Calculated properties

At the r2SCAN+rVV10 level, Br4 Cl2 Tl2 Zr1 (C2/m) shows a mean atomic volume of 30.1 Å³/atom.

According to r2SCAN+rVV10, Er1 I6 Na3 (C2) has a mean atomic volume of 37.1 Å³/atom.

According to DFT (r2SCAN), Hf1 Si1 Y2 (Cm) has a mean atomic volume of 25.0 Å³/atom.

At the DFT (r2SCAN) level, a random alloy of Sc3.75Al0.25C3 (I-43d) shows a mean atomic volume of 13.2 Å³/atom.

At the DFT (r2SCAN) level, Ir5 Rh7 (Cmmm) shows a mean atomic volume of 13.9 Å³/atom.

At the DFT (r2SCAN) level, Al2 Ga1 O6 Sc1 (P-3m1) (+1.5% uniaxial strain along [0001]) shows a mean atomic volume of 10.0 Å³/atom.

At the DFT (r2SCAN) level, Cu4 F8 Na1 (C2/m) shows a mean atomic volume of 14.2 Å³/atom.

According to hybrid DFT (HSE06), Mg1 Se2 Zn1 (P1) has a mean atomic volume of 24.7 Å³/atom.

At the r2SCAN+rVV10 level, C₂₀H₂₆O₁₆Zn₂ (P-1) shows a mean atomic volume of 8.8 Å³/atom.

According to hybrid DFT (HSE06), Ca1 Ge4 O9 (C2) has a mean atomic volume of 12.2 Å³/atom.

At the r2SCAN+SOC level, C2 Ge5 Ta2 Zr1 (I4/mmm) shows a mean atomic volume of 15.8 Å³/atom.

At the DFT (r2SCAN) level, Mo1 O4 Ta1 (P-42₁m) shows a mean atomic volume of 11.4 Å³/atom.

According to r2SCAN+rVV10, Ag1 F6 Ge1 Rb1 (P312) has a mean atomic volume of 17.6 Å³/atom.

At the DFT (r2SCAN) level, Ca1 In3 Rh2 (Cmcm) shows a mean atomic volume of 21.1 Å³/atom.

According to DFT (r2SCAN), K3DyHo2O6 (C2/m) has a mean atomic volume of 15.8 Å³/atom.

According to DFT (LDA), scandium monogermanide (ScGe) (Cmcm) has a mean atomic volume of 18.0 Å³/atom.

According to DFT-PBEsol, In4Ga2SbP5 (C2/m) has a mean atomic volume of 20.1 Å³/atom.

At the DFT-PBEsol level, Ba3 Sn8 Sr1 (Pmn2₁) shows a mean atomic volume of 33.4 Å³/atom.

At the DFT (LDA) level, Ca1 O4 Zn3 (Amm2) shows a mean atomic volume of 13.1 Å³/atom.

According to DFT (r2SCAN), Ag4 Ge2 Hg1 O7 (Cc) has a mean atomic volume of 14.6 Å³/atom.

At the DFT-PBEsol level, Au2 Gd2 In1 (P4/mbm) shows a mean atomic volume of 23.3 Å³/atom.

According to PET-OMat-S+D3(BJ) (machine-learned potential), krypton (Kr) (Im-3m) (at 2 GPa) has a mean atomic volume of 38.1 Å³/atom.

According to DFT (r2SCAN), LaTcSiN (P4/nmm) has a mean atomic volume of 16.7 Å³/atom.

According to DFT (r2SCAN), Al3 Cr1 Fe4 (P4/mmm) has a mean atomic volume of 12.2 Å³/atom.